Calculated properties

Calculations on Lu3TaO7 (space group #20) with DFT-r2SCAN yield an electron effective mass m* of 1.70 mₑ. Calculations on NaMn2Mo2O10H3 (space group #12) with DFT-HSE06 yield a calculated minimum direct energy gap of 3.49 eV. Calculations on FrRbH2 (space group #123) with DFT-HSE06 yield a calculated electronic band gap of 2.79 eV. Calculations on KBeInCl4 (space group P21/m) with DFT-HSE06 yield a calculated minimum direct energy gap of 4.90 eV and a calculated SOC-corrected band gap of 4.74 eV. With DFT-r2SCAN, we obtain for W2Mn3Fe (space group #166) a Mn-site μ_spin magnitude (incl. SOC) of 2.24 μ_B and a Fe-site μ_spin magnitude (incl. SOC) of 2.03 μ_B. Calculations on Bi2OS2 (space group #129) with r²SCAN + SOC (remark: The undoped crystal's own electrons and holes change the coefficient by 10 μV/K or more up to 10¹⁸ per cm³ at 600 K and up to 10¹⁹ at 900 K, and the second set's often at heavier doping and lower temperature too. Those values, of which some even have their sign reversed, hang on the gap, and on giving electrons and holes the same relaxation time. r2SCAN usually makes a gap too narrow. HSE06 gives these bands a gap of 0.64 eV) yield a σ_aa/τ at zero doping and T = 300 K of 0.00090 ×10¹⁸ per Ω m s, a σ_aa/τ at zero doping and T = 600 K of 0.22 ×10¹⁸ per Ω m s and a σ_aa/τ at zero doping and T = 900 K of 1.6 ×10¹⁸ per Ω m s. Calculations on SrPdP6 (space group #12) with DFT-r2SCAN yield a calculated E_g (direct) of 0.514 eV. With DFT-r2SCAN, we obtain for TlHgScF6 (space group P312) an E(VB) − E(VB−1) of 0.93 eV.